Compound; Symmetry; Method; Result
Ni4Rh3; I4/mmm, tetragonal; SevenNet-l3i5 (machine-learned potential); "conventional cell volume 174.7 Å³; number of atoms in the cell 14"
AlSBr; C2/m, monoclinic; r2SCAN+rVV10; "conventional cell volume 311.1 Å³; number of formula units Z 4"